DFT results

RPBE predicts that cubic Al4As3P [P-43m] has a unit cell volume of 186.4 Å³ and a number of formula units Z of 1.